Task: estimate the RPA+ on r2SCAN's orbitals result for diffusion of interstitial molybdenum in wurtzite GaN (doubly positive, unpaired electrons: 2) (remark: r2SCAN's gap at that k-point is only 0.47 eV in one structure, and the RPA is unsure at small gaps; this method missed its lab check).
Answer: migration barrier (within the (0 0 1) plane) 1.60 eV

Task: estimate the r2SCAN result for diffusion of interstitial iron in diamond-cubic Si (net charge 0, unpaired electrons: 2).
Answer: migration barrier (in all three dimensions) 0.74 eV

Q: What does r2SCAN give for V(Zn)-mediated Ga(Zn) diffusion in zincblende ZnSe (singly negative)?
A: The migration barrier (in all three dimensions) is 1.67 eV and the top of the highest hop in which the guest moves is 1.67 eV.

Task: estimate the HSE06 on a learned potential's paths result for Sr migration by the vacancy mechanism in SrRu2O6 (P-31m) (charge: 2, path: the easiest).
Answer: migration barrier 2.22 eV

Q: What does HSE06 give for Fe migration by the interstitial mechanism in WSe2 (P63/mmc) (bulk 2H, charge +1, unpaired electrons: 3)?
A: The migration barrier (within the (0 0 1) plane) is 0.45 eV.

Q: What does HSE06 give for diffusion of interstitial copper in rutile TiO2 (singly positive) (remark: this method missed its lab check)?
A: The migration barrier (along [0 0 1]) is 0.10 eV.

Q: What does r2SCAN on a learned potential's paths give for V(O) migration in wurtzite BeO (ion charge: -2, path: the easiest)?
A: The migration barrier is 2.29 eV.

Q: What does HSE06 give for V(O)-mediated F(O) diffusion in rutile SnO2 (singly positive) (remark: The lowest form has the vacancy as far from the guest as the definition allows, so they may repel, and be kept together only by the definition; In r2SCAN, at the highest saddle, a mostly filled level lies 0.13 eV above the host's conduction edge, so with that method's gap the defect may not hold this charge there)?
A: The migration barrier (in all three dimensions) is 2.67 eV and the top of the highest hop in which the guest moves is 2.21 eV.

Task: estimate the RPA+ on HSE06's orbitals result for diffusion of interstitial zinc in β-Ga2O3 (doubly positive) (remark: this method missed its lab check).
Answer: migration barrier (along [0 1 0]) 0.64 eV

Task: estimate the HSE06 result for diffusion of interstitial gallium in zincblende ZnS (singly positive).
Answer: migration barrier (in all three dimensions) 0.34 eV

Task: estimate the r2SCAN on a learned potential's paths result for diffusion of interstitial aluminum in Fe2Al3Si (Fd-3m) (path: the easiest).
Answer: migration barrier 1.60 eV

Q: What does CCSD(T) embedded in RPA+ give for diffusion of interstitial manganese in zincblende BN (doubly positive, unpaired electrons: 1) (remark: If the spin changes on the way, to 3 unpaired electrons, the barrier in r2SCAN could be as low as 2.72 eV; If the spin changes on the way, to 3 unpaired electrons, the barrier in HSE06 could be as low as 2.59 eV; In earlier runs, with structures that HSE06 relaxed itself, its barrier was 2.96 eV, so r2SCAN's may not suit this or the later methods; this method missed its lab check)?
A: The migration barrier (in all three dimensions) is 2.85 eV.

Q: What does HSE06 give for diffusion of interstitial germanium in bulk 2H-WS2 (net charge 0) (remark: r2SCAN's barrier changed by -0.12 eV from the smaller supercell to the larger, so it may not be converged in the cell's size)?
A: The migration barrier (within the (0 0 1) plane) is 0.60 eV.

Q: What does HSE06 give for diffusion of interstitial platinum in zincblende InP (net charge 0)?
A: The migration barrier (in all three dimensions) is 0.91 eV.

Q: What does HSE06 give for Si migration by the interstitial mechanism in AlN (wurtzite, charge 0) (remark: this method missed its lab check)?
A: The migration barrier (within the (0 0 1) plane) is 0.66 eV.

Task: estimate the r2SCAN on a learned potential's paths result for V(B) migration in hP12-WB2 (P63/mmc) (path: the easiest).
Answer: migration barrier 1.25 eV

Task: estimate the HSE06 result for diffusion of interstitial nitrogen in zincblende ZnTe (net charge 0, unpaired electrons: 1) (remark: The search reached its limit of time before it had tried every likely hop, so a lower path is likelier than usual).
Answer: migration barrier (in all three dimensions) 0.88 eV

Task: estimate the r2SCAN result for V(Li) migration in rhombohedral LiTaO3 (singly negative) (remark: not checked against measurements).
Answer: migration barrier (one hop, over the shortest distance, 3.75 Å) 1.27 eV

Task: estimate the r2SCAN result for Na migration by the interstitial mechanism in GaAs (F-43m) (zinc-blende, charge +1).
Answer: migration barrier (in all three dimensions) 1.01 eV

Task: estimate the r2SCAN result for V(Rb) migration in rocksalt RbF (singly negative).
Answer: migration barrier (one hop, over the shortest distance, 3.99 Å) 0.69 eV

Task: estimate the HSE06 result for diffusion of interstitial silver in wurtzite ZnO (singly positive) (remark: this method missed its lab check).
Answer: migration barrier (within the (0 0 1) plane) 0.41 eV

Task: estimate the HSE06 result for diffusion of interstitial sodium in ordered zincblende InGaAs2 (singly positive).
Answer: migration barrier (within the (0 0 1) plane) 0.81 eV

Q: What does HSE06 give for diffusion of interstitial zirconium in corundum Al2O3 (net charge +4) (remark: 2 of the search's elastic bands or relaxations gave no result, which could hide a lower path; r2SCAN's value in the smaller cell, where this and the later corrections are taken, differs from the larger cell's by 0.26 eV; this method missed its lab check)?
A: The migration barrier (in all three dimensions) is 4.19 eV.

Task: estimate the r2SCAN on a learned potential's paths result for Sc migration by the vacancy mechanism in half-Heusler ScPdSb (F-43m) (path: the easiest).
Answer: migration barrier 2.12 eV

Q: What does r2SCAN give for diffusion of interstitial antimony in zircon-type HfSiO4 (singly negative)?
A: The migration barrier (along [0 0 1]) is 0.53 eV and the upper bound on the migration barrier (in all three dimensions) is 1.01 eV.

Q: What does r2SCAN on a learned potential's paths give for Ca migration by the vacancy mechanism in CsCl-type CaPd (Pm-3m) (path: the easiest)?
A: The migration barrier is 0.46 eV.

Q: What does r2SCAN give for diffusion of interstitial iron in zircon-type ZrSiO4 (triply positive, unpaired electrons: 5) (remark: this method missed its lab check)?
A: The migration barrier (along [0 0 1]) is 0.34 eV.

Task: estimate the r2SCAN result for B migration by the interstitial mechanism in SiGe (F-43m) (ordered zinc-blende, charge +1).
Answer: migration barrier (in all three dimensions) 0.67 eV

When Pt (Fm-3m) is measured, the activation energy of diffusion is 55.7 kcal/mol (for Cu).
Task: estimate the r2SCAN result for V(Pt)-mediated Cu(Pt) diffusion in fcc Pt.
Answer: migration barrier (in all three dimensions) 1.24 eV, top of the highest hop in which the guest moves 0.75 eV, activation energy of diffusion 1.86 eV, vacancy formation energy 0.58 eV and solute-vacancy binding energy (positive if they attract) -0.03 eV

Q: What does RPA+ on r2SCAN's orbitals give for B migration by the vacancy mechanism in SiC (4H, on C's site, paired with a vacancy of C, charge +1) (remark: this method missed its lab check)?
A: The migration barrier (within the (0 0 1) plane) is 5.23 eV.

Task: estimate the r2SCAN result for diffusion of interstitial hafnium in tetragonal SrTiO3 (triply positive, unpaired electrons: 1).
Answer: migration barrier (in all three dimensions) 2.60 eV

Q: What does r2SCAN give for diffusion of interstitial palladium in diamond-cubic Ge (net charge 0)?
A: The migration barrier (in all three dimensions) is 0.07 eV.